{"compound": "WS2(0001) (P6_3/mmc) on Cu2WS4(001) (I-42m)", "method": "r2SCAN+rVV10", "interfacial work of separation [J m⁻²]": 0.29, "minimum interfacial distance [Å]": 3.42, "interface dipole Δ [eV]": 0.02}
{"compound": "Pnma Ni2Ge(101) on P42/mnm SnO2(110)", "method": "r2SCAN+rVV10", "remark": "this method failed a lab check: work of separation", "interfacial work of separation [J m⁻²]": 1.41}
{"compound": "C2/m Al2O3(100) on Fm-3m BaO(100)", "method": "r2SCAN+rVV10", "interfacial work of separation [J m⁻²]": 0.941, "minimum interfacial distance [Å]": 1.86, "interface dipole Δ [eV]": 2.86}
{"compound": "TaAs2(10-1) (C2/m) on NbAs2(10-1) (C2/m), lattice match 2", "method": "r2SCAN+rVV10", "interfacial work of separation [J m⁻²]": 2.70, "minimum interfacial distance [Å]": 2.67, "work function of TaAs2 minus that of NbAs2 [eV]": -0.0481}
{"compound": "Nb2AlC(0001) (P6_3/mmc) on AlGaN2(100) (Pmc2_1) [wurtzite (11-20)]", "method": "r2SCAN+rVV10", "remark": "this method failed a lab check: work of separation", "interfacial work of separation [J m⁻²]": 3.31}
{"compound": "BiInO3(100) (Pna2_1) on GaAs(110) (F-43m)", "method": "r2SCAN+rVV10", "interfacial work of separation [J m⁻²]": 1.25, "minimum interfacial distance [Å]": 1.89, "interface dipole Δ [eV]": -0.336}
{"compound": "TaGe2(0001) (P6_222) on Ni(111) (Fm-3m)", "method": "r2SCAN+rVV10", "interfacial work of separation [J m⁻²]": 3.90, "minimum interfacial distance [Å]": 2.26, "work function of TaGe2 minus that of Ni [eV]": -0.472}
{"compound": "MoSe2(0001) (P6_3/mmc) on AlF3(10-11) (R-3c)", "method": "r2SCAN+rVV10", "interfacial work of separation [J m⁻²]": 0.17, "minimum interfacial distance [Å]": 3.06, "interface dipole Δ [eV]": -0.26}
{"compound": "Sb(0001) (R-3m) on LaN(100) (Fm-3m)", "method": "r2SCAN+rVV10", "remark": "this method failed a lab check: work of separation", "interfacial work of separation [J m⁻²]": 0.62}
{"compound": "TiAlN2(001) (P4/mmm) [rock salt (100)] on AgScO2(01-12) (R-3m)", "method": "r2SCAN+rVV10", "remark": "this method failed a lab check: work of separation", "interfacial work of separation [J m⁻²]": 1.71}
{"compound": "BP(110) (F-43m) on MoO3(100) (Pnma)", "method": "r2SCAN+rVV10", "interfacial work of separation [J m⁻²]": 1.06, "minimum interfacial distance [Å]": 1.42, "interface dipole Δ [eV]": -1.32}
{"compound": "FeP2(101) (Pnnm) on InP(110) (F-43m), lattice match 2", "method": "r2SCAN+rVV10", "interfacial work of separation [J m⁻²]": 1.50, "minimum interfacial distance [Å]": 2.16, "interface dipole Δ [eV]": 0.174}
{"compound": "Li2Se(111) (Fm-3m) on CaCN2(01-12) (R-3m)", "method": "r2SCAN+rVV10", "interfacial work of separation [J m⁻²]": 0.62, "minimum interfacial distance [Å]": 2.01, "interface dipole Δ [eV]": 0.14}
{"compound": "P63/mmc CuAlO2(11-20) on Pmc21 AlGaN2(100) [wurtzite (11-20)]", "method": "r2SCAN+rVV10", "interfacial work of separation [J m⁻²]": 2.08, "minimum interfacial distance [Å]": 1.88, "interface dipole Δ [eV]": -0.101}
{"compound": "P6222 TaGe2(0001) on R-3m PdCoO2(0001)", "method": "r2SCAN+rVV10", "interfacial work of separation [J m⁻²]": 5.27, "minimum interfacial distance [Å]": 2.49, "work function of TaGe2 minus that of PdCoO2 [eV]": -0.02}
{"compound": "Dy(10-10) (P6_3/mmc) on La2O3(01-11) (P-3m1)", "method": "r2SCAN+rVV10", "remark": "this method failed a lab check: work of separation", "interfacial work of separation [J m⁻²]": 1.40}
{"compound": "SrBi2Ta2O9(100) (Cmc2_1) on SrTiO3(100) (Pm-3m)", "method": "r2SCAN+rVV10", "interfacial work of separation [J m⁻²]": 1.93, "minimum interfacial distance [Å]": 1.94, "interface dipole Δ [eV]": 1.31}
{"compound": "film of Mo(110) on ZrO2(100) (polar orthorhombic hafnia structure)", "method": "r2SCAN+rVV10", "remark": "this method failed a lab check: a work of adhesion's change between two substrates", "interfacial work of separation [J m⁻²]": 2.21, "min(W_sep, 2γ_metal) [J m⁻²]": 2.21, "contact angle [degrees]": 110}
{"compound": "Sc5Ge3(10-10) (P6_3/mcm) on WC(10-11) (P-6m2)", "method": "r2SCAN+rVV10", "interfacial work of separation [J m⁻²]": 3.85, "minimum interfacial distance [Å]": 2.38, "work function of Sc5Ge3 minus that of WC [eV]": -1.16}
{"compound": "Sb2TeSe2(0001) (R3m) on SrO2(001) (I4/mmm)", "method": "r2SCAN+rVV10", "interfacial work of separation [J m⁻²]": 0.35, "minimum interfacial distance [Å]": 3.31}
{"compound": "Os(0001) on HfO2(100) (polar orthorhombic hafnia structure)", "method": "r2SCAN+rVV10", "remark": "this method failed a lab check: a work of adhesion's change between two substrates", "interfacial work of separation [J m⁻²]": 1.71, "min(W_sep, 2γ_metal) [J m⁻²]": 1.71, "contact angle [degrees]": 122}
{"compound": "Rh(100) (Fm-3m) on PdS2(001) (Pbca)", "method": "r2SCAN+rVV10", "remark": "this method failed a lab check: work of separation", "interfacial work of separation [J m⁻²]": 2.18}
{"compound": "film of Cu(111) on C-terminated WC(0001) (tungsten carbide structure)", "method": "r2SCAN+rVV10", "interfacial work of separation [J m⁻²]": 4.48, "min(W_sep, 2γ_metal) [J m⁻²]": 3.71, "contact angle [degrees]": 0, "interfacial spacing d [Å]": 1.50, "measured": "Cu on WC: work of adhesion = 2.5 J/m² (1373 K, liquid metal, nonreactive, contact angle)"}
{"compound": "Au(100) (Fm-3m) on KNdTe2(10-11) (R-3m), lattice match 2", "method": "r2SCAN+rVV10", "remark": "this method failed a lab check: work of separation", "interfacial work of separation [J m⁻²]": 0.925}
{"compound": "film of Be(0001) on LaB6(111) (calcium hexaboride structure)", "method": "r2SCAN+rVV10", "interfacial work of separation [J m⁻²]": 2.30, "min(W_sep, 2γ_metal) [J m⁻²]": 2.30, "contact angle [degrees]": 81, "interfacial spacing d [Å]": 1.67}
{"compound": "TiN(100) (Fm-3m) on GaN(100) (F-43m)", "method": "r2SCAN+rVV10", "remark": "this method failed a lab check: work of separation", "interfacial work of separation [J m⁻²]": 3.23}
{"compound": "Ca4P2O(001) (I4/mmm) on HfSiO4(110) (I4_1/amd)", "method": "r2SCAN+rVV10", "interfacial work of separation [J m⁻²]": 0.663, "minimum interfacial distance [Å]": 2.29, "interface dipole Δ [eV]": -0.960}
{"compound": "CuGaTe2(110) (I-42d) on CuAlTe2(110) (I-42d), lattice match 3", "method": "r2SCAN+rVV10", "interfacial work of separation [J m⁻²]": 0.37, "minimum distance across the interface [Å]": 2.32, "interface dipole Δ [eV]": -0.03}
{"compound": "Pnma LaRhO3(100) on Cmc21 Bi2SiO5(110)", "method": "r2SCAN+rVV10", "interfacial work of separation [J m⁻²]": 1.48, "minimum interfacial distance [Å]": 2.17, "interface dipole Δ [eV]": 0.97}
{"compound": "BaMoO4(001) (I4_1/a) on GaAs(110) (F-43m), lattice match 2", "method": "r2SCAN+rVV10", "interfacial work of separation [J m⁻²]": 0.444, "minimum interfacial distance [Å]": 2.09, "interface dipole Δ [eV]": -1.38}
{"compound": "Al(111) (Fm-3m) on MgBe2N2(0001) (P-3m1), lattice match 3", "method": "r2SCAN+rVV10", "remark": "this method failed a lab check: work of separation", "interfacial work of separation [J m⁻²]": 1.09}
{"compound": "CdP2(110) (Pna2_1) on HfO2(210) (Pca2_1)", "method": "r2SCAN+rVV10", "interfacial work of separation [J m⁻²]": 1.11, "minimum interfacial distance [Å]": 2.16, "interface dipole Δ [eV]": 0.56}